## Ta4NbWC3 in P3m1
DFT-PBEsol results
lowest optical phonon frequency at Γ (imaginary shown as negative): 59.75 cm-1
basal-plane ρe-ph at 300 K: 18.45 μΩ-cm
e-ph resistivity at 300 K (I ∥ c): 14.25 μΩ-cm
electron-phonon coupling constant λ: 0.238
electron mean free path λ (300 K): 12.80 nm

## Pa2MgSb2N2 in C2/m
DFT-r2SCAN results
formation energy per atom: -1.3 eV atom⁻¹

## HfCoPt6 in P4/mmm
DFT-r2SCAN results
magnetic moment on the cobalt atom: 2.40 μ_B

## Na3PO4·3H2O in R3
r2SCAN with spin–orbit coupling results
SOC-corrected r2SCAN band gap: 5.46 eV

## PdPtAu4 in Amm2
DFT-r2SCAN results
lightness in the CIE L*a*b* color space: 81
color coordinate a*: 1
colour coordinate b*: 7
chroma (C*ab): 7

## NaCl(100) [Fm-3m]/InGaP2(001) [P-4m2] [zincblende (100)] heterojunction
r2SCAN+rVV10 with HSE06 band edges results
VBM of NaCl relative to InGaP2: -3.85 eV
CBM of NaCl relative to InGaP2: 1.05 eV

## Cu3TaTeSe3 in R3m
DFT-r2SCAN results
remark: signs depend on the cell's orientation
r33 (electronic contribution): -1.48 pm/V
r13 (electronic contribution): 0.88 pm/V
r51 (electronic contribution): 0.85 pm/V
r22 (electronic contribution): 0.27 pm/V

## Ta2Mo3W3 in Pmmm, 1 + 1 superlattice
EAM (force field) results
V/N: 16 Å³ per atom